Calculated properties

r2SCAN+U run on Na₄NiTeO₆ (space group P1̄, #2), at 600 K finished: lattice thermal conductivity = 1.7 W/(m K), isotopically pure lattice thermal conductivity = 1.7 W/(m K), lattice thermal conductivity in 100 nm grains = 1.5 W/(m K), lattice thermal diffusivity = 0.49 mm²/s, isochoric heat capacity = 3.41 MJ/(m³ K), heat capacity weighted anharmonic linewidth percent of frequency = 6.0
SevenNet-0 (machine-learned potential) run on Hf₆MnZn₅ (space group Immm, #71) finished: formation energy = -0.21 eV/atom
DFT-PBEsol run on HfRu2B2 (space group I4/mmm) finished: lowest optical phonon at the zone centre (negative if imaginary) = 123.0 cm⁻¹
OFR2 run on MoRuAg (space group I4mm) finished: formation energy = 0.34 eV/atom
r2SCAN with HSE06 band edges run on Li₂HfF₆ (space group P3̄1m, #162), hafnium-site aluminum (remark: further charges may be stable) finished: transition level above valence band (0/-1) = 3.63 eV, transition level below conduction band (0/-1) = 6.27 eV
MS2 run on Mg₂InSbO₆ (space group R3, #146) (remark: doubtful: it includes the strain energy of another functional's geometry) finished: formation energy = -2.23 eV/atom
r2SCAN+rVV10 run on Tl₃Mn₂HfTe₆ (space group C2/m, #12) finished: magnetic moment = 0.78 μB/atom
DFT (LDA) run on CsLi₂Cl₃ (space group P4̄m2, #115) finished: electron effective mass = 0.64 m_e
DFT-r2SCAN run on Zr4ON (space group I41md), (101) surface, ending in O over Zr and, on the other side, ending in Zr over Zr2N, Zr and N finished: mean surface energy = 1.70 J/m², mean tensile surface stress averaged over directions = 1.4 N/m
r2SCAN+U+rVV10 shifted to the HSE06 gap run on K₂CrBr₄ (space group P4/mmm, #123) finished: refractive index at 589 nm (across c) = 1.75, refractive index at 589 nm (along c) = 1.65
DFT-r2SCAN run on Ba₂AgAl₂ (space group C2/c, #15) finished: states at the Fermi level per eV per atom of its element (Ba 5d) = 0.68, states at the Fermi level per eV per atom of its element (Ag 4d) = 0.040, states at the Fermi level per eV per atom of its element (Al 3p) = 0.48
DFT-r2SCAN run on RbH₄Cl (space group Pmmn, #59) finished: field gradient Vzz (Rb) = -3.47 ×10²¹ V/m², field gradient's asymmetry (Rb) = 0.93, quadrupole coupling size (Rb) = 11.2 MHz, highest NQR line (Rb) = 6.35 MHz, field gradient Vzz (Cl) = 0.056 ×10²¹ V/m², field gradient's asymmetry (Cl) = 0.57